{"compound": "C18H18N2O", "space_group": "P-1", "method": "r²SCAN+rVV10 shifted to the HSE06 gap", "n (λ = 589 nm, E at 30° to a)": 1.67, "refractive index at 589 nm for light polarized at 42° to b": 1.95, "refractive index at 589 nm for light polarized at 51° to b": 2.03}
{"compound": "Sn2Ge9Si5", "space_group": "R3m", "method": "PET-OMat-S (machine-learned potential)", "c44 [GPa]": 35.83, "ν_VRH": 0.225, "Vickers hardness HV from an empirical formula [GPa]": 6.065, "polycrystalline P-wave velocity [km/s]": 5.043, "polycrystalline transverse sound velocity [km/s]": 3.006, "Debye temperature from elastic constants [K]": 343.0}
{"compound": "barium cobalt oxide (BaCo3O6)", "space_group": "C2/m", "method": "r²SCAN+U", "Curie-Weiss temperature θCW [K]": -24}
{"compound": "TiPd8Zn2 intermetallic", "space_group": "Immm", "method": "r2SCAN", "Fermi-level DOS projected onto Ti 3d orbitals (per eV per Ti atom)": 0.72, "Fermi-level DOS projected onto Pd 4d orbitals (per eV per Pd atom)": 0.23, "Fermi-level DOS projected onto Zn 3d orbitals (per eV per Zn atom)": 0.009}
{"compound": "Mn2O(BO3)", "space_group": "P21/c", "method": "r²SCAN+U", "formation energy from the elements [eV per atom]": -2.31}
{"compound": "Pd5Ge", "space_group": "C2/m", "method": "PBEsol", "mean atomic volume [A^3/atom]": 14.6}
{"compound": "ScGa2AlN4", "space_group": "Pm", "system": "at 2 GPa", "method": "PBEsol", "calculated Eg (direct) [eV]": 2.837}
{"compound": "chromium oxybromide (CrOBr)", "space_group": "Pmmn", "method": "r²SCAN+U+rVV10", "opposite-spin valence band edge below the VBM [eV]": 0.96, "conduction band edge splitting ΔEc between spin channels [eV]": 1.17}
{"compound": "Y3PdAuAgIn3", "space_group": "P3", "system": "neutral interstitial nitrogen atom, 27-atom cell", "method": "r2SCAN", "density of states N(E) averaged over approximately EF ± 0.4 eV [states/eV per atom]": 0.398}
{"compound": "YAu2Zn5", "space_group": "Immm", "method": "r2SCAN", "bulk modulus K [GPa]": 98}
{"compound": "Li3Y(BO3)2", "space_group": "P21/c", "system": "at 300 K", "method": "r2SCAN", "phonon thermal conductivity (κph) [W m-1 K-1]": 3.3, "monoisotopic lattice thermal conductivity [W m-1 K-1]": 3.3, "lattice thermal conductivity including grain-boundary scattering (100 nm grains) [W m-1 K-1]": 2.6, "lattice thermal diffusivity [mm²/s]": 1.3, "isochoric heat capacity per unit volume [MJ/(m³ K)]": 2.59, "anharmonic phonon linewidth as a percentage of phonon frequency (weighted by heat capacity)": 2.2}
{"compound": "C8H12ClN3O3S", "space_group": "P21", "method": "r²SCAN+rVV10", "hole effective mass along [100] [m_0]": 2.5, "hole effective mass mh* normal to the (001) plane [m_0]": 10}
{"compound": "titanium germanide (Ti2Ge)", "space_group": "I4/mcm", "method": "r2SCAN", "zz component of the Ti electric-field-gradient tensor in its principal axis system [×10²¹ V/m²]": -0.88, "EFG asymmetry (Ti)": 0.65, "abs(CQ) for Ti [MHz]": 5.26, "position of the highest-frequency peak in the titanium NQR spectrum [MHz]": 1.08, "zz component of the Ge electric-field-gradient tensor in its principal axis system [×10²¹ V/m²]": 12.1, "EFG asymmetry (Ge)": 0.00}
{"compound": "Ca4Ag2AuIn intermetallic", "space_group": "R-3m", "method": "r2SCAN", "stiffness coefficient c11 [GPa]": 75.1, "stiffness coefficient c12 [GPa]": 31.9, "stiffness coefficient c13 [GPa]": 24.8, "stiffness coefficient c33 [GPa]": 86.9, "stiffness coefficient c44 [GPa]": 20.2, "stiffness coefficient c14 [GPa]": -3.9}
{"compound": "lutetium gallium oxide (LuGaO3)", "space_group": "P63cm", "method": "Boltzmann equation in r²SCAN", "proportion of κL due to wave-like phonon tunnelling at 300 K (Boltzmann equation, r2SCAN) [%]": 4.05, "ratio of largest to smallest principal lattice thermal conductivity at 300 K from the phonon Boltzmann equation at the r²SCAN level": 1.20, "minimum principal component of κph(300 K) from the BTE at the r²SCAN level [W m-1 K-1]": 14.20, "mean phonon Γ/ω at 300 K (r2SCAN BTE) [%]": 1.86, "isotropic average of the lattice thermal conductivity at 300 K at the r2SCAN level [W m-1 K-1]": 15.16}
{"compound": "RuPtCuAl intermetallic", "space_group": "F-43m", "method": "PBEsol", "remark": "doubtful", "net magnetization [μB/atom]": 0.07}
{"compound": "bismuth manganese oxide (Bi3MnO7)", "space_group": "Pm", "method": "r²SCAN+U", "energy above the ground-state hull [meV/atom]": 54, "crystallographic density Dx [g/cm^3]": 8.65, "ΔHf (incl. SOC) [eV per atom]": -1.296}
{"compound": "potassium lithium niobium oxide (KLi4NbO5)", "space_group": "P-1", "system": "nitrogen atom occupying an oxygen lattice site, site 2i at 0.42 0.71 0.87", "method": "HSE06", "(+3/+2) level relative to the valence band maximum [eV]": 0.96, "(+3/+2) level's depth below the conduction band minimum [eV]": 4.64, "(+2/0) level relative to the valence band maximum [eV]": 1.53, "(+2/0) level's depth below the conduction band minimum [eV]": 4.07, "(0/-1) level relative to the valence band maximum [eV]": 1.89, "(0/-1) level's depth below the conduction band minimum [eV]": 3.70}
{"compound": "ScPtAl4Ge2", "space_group": "R-3m", "method": "r2SCAN", "nearest-neighbour bond length d(Pt–Al) [Å]": 2.51, "nearest-neighbour bond length d(Al–Ge) [Å]": 2.57, "nearest-neighbour bond length d(Sc–Ge) [Å]": 2.84}
{"compound": "amorphous Se-Ge-S (28 at.% Ge and 23 at.% S, balance Se)", "method": "r²SCAN+rVV10", "remark": "a learned potential made the glass", "isochoric specific heat capacity from harmonic phonons at 500 K [J/(g K)]": 0.364, "isochoric specific heat capacity from harmonic phonons at 600 K [J/(g K)]": 0.368}
{"compound": "AuIn2 intermetallic", "space_group": "Fm-3m", "system": "(111) face, terminated by In over Au", "method": "r2SCAN", "electron work function [eV]": 4.12}
{"compound": "Sc12NiIn3 intermetallic", "space_group": "P4/mmm", "method": "r2SCAN", "net magnetization [μB/atom]": 0.32}
{"compound": "Rb2K2HgAs2", "space_group": "R-3m", "method": "r²SCAN+rVV10", "electron effective mass mn* (density of states) [m_0]": 0.28, "effective density of states in the conduction band at 300 K [per cm³]": 3.6e+18, "gap to the next-higher conduction band [eV]": 1.62, "effective mass of a hole (m*h) [m_0]": 2.6, "density of states effective mass of holes [m_0]": 5.4, "Nv at 300 K [per cm³]": 3.2e+20}
{"compound": "CaIrAl5 intermetallic", "space_group": "P4/mmm", "method": "r2SCAN", "formation energy from the elements [eV per atom]": -0.53}